Simulation summary

crystal & space group & case & functional & remark & result \\
\hline
MgPt2B & P6222, hexagonal & - & r²SCAN & - & calculated band gap with SOC 0.00 eV \\
LaZrF7 & P21, monoclinic & - & r²SCAN & - & largest longitudinal piezoelectric stress constant 0.24 C/m²; max. longitudinal piezo voltage constant g 102 mV m/N; maximum thickness-mode electromechanical coupling coefficient k_t² 1.2 %; maximum thickness-shear-mode (TSM) coupling coefficient k² 0.8 %; largest effective transverse piezoelectric coefficient of a clamped film 0.11 C/m²; maximum thin-film energy harvesting figure of merit 0.16 GPa \\
RbPbGaTe3 & Cmcm & - & r2SCAN+rVV10 & - & average volume of rubidium atoms by Bader partitioning 29.9 Å^3; average volume of lead atoms by Bader partitioning 26.4 Å^3; average volume of gallium atoms by Bader partitioning 18.2 Å^3; average volume of tellurium atoms by Bader partitioning 47.3 Å^3 \\
Ca2AuZnSn2 & P-6m2, hexagonal & - & r²SCAN & - & principal EFG component Vzz at the Ca site 0.50 ×10²¹ V/m²; EFG asymmetry parameter η at the Ca site 0.00; Ca quadrupolar coupling magnitude 0.497 MHz; highest ν_NQR(Ca) 0.106 MHz; principal EFG component Vzz at the Zn site 7.22 ×10²¹ V/m²; EFG asymmetry parameter η at the Zn site 0.00 \\
trimolybdenum phosphide & I-42m, tetragonal & - & r²SCAN & - & lightness in the CIE L*a*b* color space 83; a* -1; b* value 2 \\
Cu8HgMn7O16 & P-1, triclinic & - & r2SCAN+U & - & highest magnetic moment on any atom 3.47 μB; μ_0M_s 0.82 T; Fermi-level spin polarization magnitude 100 %; E(lowest non-FM order) − E(FM) 6 meV per magnetic atom \\
AuIn2Se & Cmc21, orthorhombic & - & HSE & - & calculated band gap with SOC 0.00 eV \\
Ba8IrPdPt2 & Cmmm, orthorhombic & - & r²SCAN & - & Ba 5d projected DOS at the Fermi level (states/eV per Ba atom) 0.38; Ir 5d projected DOS at the Fermi level (states/eV per Ir atom) 0.088; Pd 4d projected DOS at the Fermi level (states/eV per Pd atom) 0.026; Pt 5d projected DOS at the Fermi level (states/eV per Pt atom) 0.032 \\
LaIrPd & Imma & - & r²SCAN & - & C11 189 GPa; C12 113 GPa; C13 131 GPa; C22 237 GPa; C23 124 GPa; C33 190 GPa \\
Ag2In2Te3S & C2 & - & r2SCAN+rVV10 & - & C46 -0.3 GPa \\
Sc8C2O & C2/m, monoclinic & - & r²SCAN & - & slope of ln(magnetic moment) vs. ln(volume) 0.81; bulk modulus B 87.3 GPa \\
yttrium scandate & Ibca, orthorhombic & yttrium-on-scandium antisite, Wyckoff position 8c at (0.46, 0, 0.25), growth conditions giving the defect its lowest formation energy & r2SCAN with HSE06 band edges & further charges may be stable & E_form at the VBM (q = 0) -0.07 eV; E_form at the VBM (q = -1) 5.11 eV \\